Calculated properties

formula & symmetry & method & result \\
\hline
LiSrBr2Cl & Pnma & r²SCAN+rVV10 & unit cell volume (20 atoms) 502.8 Å³ \\
Pd5Ag & P4/mmm & HSE06 & unit cell volume 92.19 Å³; number of atoms in the cell 6 \\
K4Ru2H7P4O18 & P21/c & r²SCAN & unit cell volume 868.0 Å³; number of formula units Z 2 \\
Ag7V8O24 & C2 & r²SCAN & unit cell volume 1133 Å³; number of formula units Z 2 \\
Mg2CdSeS2 & Cmc21 & r²SCAN+rVV10 & unit cell volume (24 atoms) 584.9 Å³ \\
wurtzite indium phosphide & - & r²SCAN & unit cell volume 102.9 Å³; number of formula units Z 2 \\
Ca12Ag5In & Immm & r²SCAN & unit cell volume (Z = 2) 1127 Å³ \\
Hf2MoPt & P4/mmm & rev-vdW-DF2 & unit cell volume (Z = 1) 71.54 Å³ \\
Y2ZrCu3 & P-3m1 & HSE06 & unit cell volume 119.4 Å³; number of atoms in the cell 6 \\
InAl2As2Sb & I-4m2 & PBEsol & unit cell volume 320.3 Å³; number of atoms in the cell 12; volume per atom 26.69 Å³ \\
Sc4H11F & Cm & r²SCAN+D3(BJ) & unit cell volume 242.9 Å³; number of atoms in the cell 32 \\
NiRh3Si8 & Pm-3m & PET-OMAD-S (machine-learned potential) & unit cell volume (12 atoms) 172.6 Å³ \\
OsC2O2I3 & Cm & r²SCAN+rVV10 & unit cell volume 910.7 Å³; number of atoms in the cell 32 \\
Ba2Au3 & Cmcm & r²SCAN & unit cell volume (Z = 4) 617.6 Å³ \\
KNa2AlP2 & Ibam & r²SCAN+rVV10 & unit cell volume (24 atoms) 594.2 Å³ \\
Ba3FeO4 & R-3c & r²SCAN+U & unit cell volume (hexagonal axes) 904.3 Å³; number of formula units Z 6 \\
rock-salt LaP & Fm-3m & MS2 & unit cell volume (8 atoms) 220.0 Å³ \\
LaRh4Sn6 & I-42m & r²SCAN & unit cell volume 474.8 Å³; number of formula units Z 2 \\
ordered Cd0.5Hg0.5Se0.5Te0.5 & R3m & Stillinger-Weber (force field) & unit cell volume (hexagonal axes, 12 atoms) 368.1 Å³ \\
NaTaSe2 & P63/mmc & r²SCAN+rVV10 & unit cell volume (Z = 2) 159.1 Å³ \\
Ti3ZnIn2 & P4/mmm & PBEsol & unit cell volume 103.4 Å³; number of atoms in the cell 6 \\
MnP-type zirconium monotelluride & - & SevenNet-l3i5 (machine-learned potential) & unit cell volume 199.0 Å³; number of formula units Z 4; volume per atom 24.87 Å³ \\
CsCl-type LaSb & Pm-3m & HSEsol & unit cell volume 60.08 Å³; number of formula units Z 1 \\
Sr2Pd3GaSi4 & P-4m2 & r²SCAN & unit cell volume (Z = 1) 186.2 Å³ \\
ordered Cs1.5Rb1.5AuTe & R3 & PBE & unit cell volume (hexagonal axes) 1798 Å³; number of atoms in the cell 30 \\
Nb2RuAl3 & R-3m & HSE06 & unit cell volume (hexagonal axes, 18 atoms) 276.4 Å³ \\
Ag4TeS5 & I4/m & LAK & unit cell volume 424.1 Å³; number of formula units Z 2 \\
niobium dioxide (NbO2) & I41/a & MACE-MPA-0 (machine-learned potential) & unit cell volume (48 atoms) 585.8 Å³ \\
KLaSi & P63/mmc & r²SCAN & unit cell volume (Z = 2) 173.9 Å³; volume per atom 28.99 Å³ \\
Nb3W3Ge2Si & P-62m & rMS-RPBEl & unit cell volume 141.3 Å³; number of formula units Z 1; volume per atom 15.70 Å³ \\
Ra2CeNbO6 & C2/m & r²SCAN+U & unit cell volume (Z = 2) 330.8 Å³ \\
TaWSi4 & P4/mmm & rev-vdW-DF2 & unit cell volume 84.72 Å³; number of formula units Z 1; volume per atom 14.12 Å³ \\